Computed values

[r2SCAN+rVV10] RbSm2Ag3Se5 (space group Cmcm, No. 63): phonon contribution to the entropy (T = 50 K) = 86 J/(mol K), phonon contribution to the entropy (T = 100 K) = 211 J/(mol K), phonon contribution to the entropy (T = 200 K) = 380 J/(mol K), phonon contribution to the entropy (T = 298 K) = 484 J/(mol K), phonon contribution to the entropy (T = 600 K) = 673 J/(mol K), phonon contribution to the entropy (T = 1000 K) = 813 J/(mol K)
[PBEsol+DMFT] TiSb4 (space group Cmmm): coefficient of the T-linear term in the electronic heat capacity = 12.115 mJ/(mol K²)